Cu2 Te2 Tl1 [I4/mmm] by HSEsol -> mean atomic volume 23.8 Å³ per atom
B3 F12 K2 Na1 [P-3c1] by r²SCAN+rVV10 -> formation energy from the elements -3.22 eV per atom
cesium hexachlorogermanate (Cs2GeCl6) [Fm-3m] by DFT (PBEsol) -> wavenumber of the lowest-lying optical phonon at the Brillouin zone centre (negative if imaginary) 49.73 cm⁻¹, average lattice thermal conductivity at 300 K 0.509 W/mK, average κ_L at 300 K (isotopically pure) 0.513 W/mK
InBN2 [P-4m2] by PET-OMAD-S (machine-learned potential) (remark: without LO-TO splitting) -> highest phonon wavenumber at q = 0 (without LO–TO splitting) 890 cm⁻¹
ThCr2Si2-type ScCo2Si2 by DFT (r2SCAN) -> solar-weighted absorptance of a planar surface 45 %, localised surface plasmon Q factor (−ε_1/ε_2) for 633 nm light 0.29, reflectance (633 nm) 52 %, light transmittance τ_v of a layer of thickness 10 nm under daylight illumination 40 %, 633 nm reflectivity contrast between light polarizations 23 points, principal plasma energy ratio ħω_p,mid/ħω_p,max 0.69
Rh1 S1 Sb1 [P2_13], temperature: 300 by Boltzmann equation in PET-MAD, on a structure that the potential relaxed and DFT didn't -> coherence fraction κ_C/κ_L at 300 K (MLIP, BTE) 0.0 %, relative contribution of four-phonon processes to the scattering of heat-carrying modes at 300 K, from the Boltzmann transport equation with a machine-learned potential 3 %, cutoff MFP giving half of the total lattice thermal conductivity at 300 K by the BTE with a machine-learned force field 110.2 nm
hcp cadmium, uniaxial [0001] strain of +1.6% by DFT (r2SCAN) -> density of states within about 0.2 eV of the Fermi energy 0.205 states/eV per atom, avg. Fermi velocity v_F 15.04 10⁵ m/s
zinc aluminum selenide (ZnAl2Se4) [I-4] by DFT (PBEsol) -> c44 36.30 GPa, frequency of the highest optical mode at Γ in the computed cell 373.0 cm⁻¹, VRH Poisson's ratio 0.249, longitudinal wave velocity of the polycrystalline aggregate 4.191 km/s, v_t (polycrystal) 2.421 km/s, θ_D from elastic constants 279.1 K